{"compound": "Ni4GeSi3", "space_group": "P21/m", "system": "(012) surface, ending in GeSi3 over 4 Ni", "method": "r2SCAN", "Δz of surface Si (positive away from the slab center) [Å]": -0.19, "Δz of surface Ge (positive away from the slab center) [Å]": 0.07}
{"compound": "monoclinic Sc₃Se₄", "space_group": "C2/m, no. 12", "system": "(201) surface plane, top layer Se, then Sc", "method": "r2SCAN", "Δz of surface Se (positive away from the slab center) [Å]": 0.00}